Simulation summary

At the r2SCAN+SOC level, SnGe2Br6 (P-3m1) shows a magnitude of the valence-band spin splitting of 0.00 meV, a linear spin-splitting coefficient for holes of 0.00 eV Å, a magnitude of the conduction-band spin splitting of 0.00 meV and a coefficient α of the linear-in-k spin splitting in the conduction band of 0.00 eV Å.
At the r2SCAN+SOC level, Na3Bi2Cl9 (P321) shows a magnitude of the valence-band spin splitting of 0.00 meV, a magnitude of the conduction-band spin splitting of 110 meV and a coefficient α of the linear-in-k spin splitting in the conduction band of 0.76 eV Å.